## La3AsS3(1 0 0) surface (P2_13, No. 198)
r2SCAN results
remark: on (100), with the saddle 0.34 eV below the gas
Ea(NH3(g) dissociative adsorption, r2SCAN): 0.00 eV